Calculations on In4AsP3 in P-43m with r2SCAN yield an average static dielectric constant of 13.2, an average polar optical phonon (POP) energy of 39 meV and a mean phonon frequency of 24 meV.